Compound  Space group  Case  Functional  Remark  Result
monoclinic Ca2GaGeAs(010) surface  P2_1/m  8.3-Å-thick slab  HSE  doubtful: it includes the strain energy of another functional's geometry  surface energy 0.80 J/m2
orthorhombic Cu8Au4Ga  Pmm2  -  r²SCAN  -  unscreened plasma energy of free electrons 5.78 eV; least unscreened plasma energy over polarisations 5.14 eV; plasmonic quality −ε1/ε2 at 633 nm 1.2; sunlight absorbed by an opaque piece 23 %; daylight through a 10 nm film 34 %; width of hyperbolic range 0.00 eV
BaPdS2(110) with a CdZnTe2(100) [zincblende (110)] overlayer  -  -  r2SCAN+rVV10  -  work of separation 0.49 J/m²; shortest distance across 2.60 Å; interface dipole 1.67 eV
tetragonal SmNi2P2  I4/mmm  -  r²SCAN  -  elastic constant (C11) 281 GPa; elastic constant (C12) 74.2 GPa; elastic constant (C13) 102 GPa; elastic constant (C33) 226 GPa; elastic constant (C44) 114 GPa; elastic constant (C66) 70.6 GPa
orthorhombic HfV5Ga6  Cmmm  -  r²SCAN  -  formation energy -0.31 eV/atom
rhombohedral Y2(CN2)3  R-3c  magnesium-for-yttrium substitution  DD-RSH-CAM  further charges may be stable  transition level above valence band (0/-1) 1.64 eV; transition level below conduction band (0/-1) 5.10 eV
KSrVO4  P212121  at 600 K  r²SCAN  -  lattice thermal conductivity (b) 1.1 W/(m K); lattice thermal conductivity (c) 0.96 W/(m K)
orthorhombic Zr2CSi  Pmc2_1  -  PET-MAD-S 1.6 (machine-learned potential)  without LO-TO splitting  highest zone-center phonon frequency 468 cm-1